DFT results

DFT-HSE06 predicts that RbBaBiF6 (P3) has a magnetic moment per atom of 0.00 Bohr magnetons per atom.
HSE (33% exact exchange) defect and phase energies with PBEsol corrections in mass action gives GaAs containing 10^16.6 Mg atoms/cm³, grown at 700 °C and anion richness 0.5 (0 = anion-poor, 1 = anion-rich) a log10 of the solubility limit in cm⁻³ of 18.42 and a supersaturation of the dopant of -0.695 eV.
DFT-r2SCAN predicts that Cs3P7 (R3c) has an optical dielectric constant calculated with r2SCAN of 4.04.
DFT-r2SCAN gives Co2Ni2P (P4/nmm) a theoretical density of 7.87 g/cm3, an E_compound − E_competing phases of 155 meV/atom, an E_coh of 4.60 eV/atom and a density of states at the Fermi level of 0.90 per eV per atom.
DFT-r2SCAN predicts that EuGaSn (P63/mmc) has an E_f of -0.67 eV/atom.
HSE06@PBE predicts that YGaN2 (P3m1) ((0001)-plane biaxial strain: -3%, cell clamped out of plane) has a computed bandgap of 2.23 eV.
DFT-PBE predicts that TiNbInB2 (P3m1) (non-spin-polarized) has a theoretical density of 6.86 g/cm3, an E_coh of 6.08 eV/atom and a density of states at the Fermi level of 0.39 per eV per atom.
DFT-PBE predicts that TaTiC2 (P4/mmm) (1 + 1 superlattice) has a density of electronic states g(E) within roughly 0.4 eV on either side of the Fermi level of 0.298 states/eV per atom, a free-carrier plasma energy averaged over all directions of 6.197 eV, an in-plane Drude plasma frequency of 6.204 eV, a ħω_p,c of 6.183 eV, a direction-averaged ρλ of 9.402 10⁻¹⁶ Ω m² and a product of resistivity and electron mean free path in the ab plane of 9.407 10⁻¹⁶ Ω m².
r2SCAN+U+rVV10 predicts that La2MnInO6 (P21/c) has an E_f of -2.95 eV/atom.
linear response in r2SCAN gives CaC6 (R-3m) an electron-phonon coupling constant λ of 0.85. In the lab, it shows an electron–phonon coupling constant of 0.7 (specific heat).
DFT-r2SCAN gives Hf3Ta2Ga3H (P63/mcm) an E_f of -0.51 eV/atom.
optB88-vdW gives ordered Mg0.5Zn0.5Se (R3m) a direction-averaged hole mass mh (harmonic mean) of 0.298 m_e.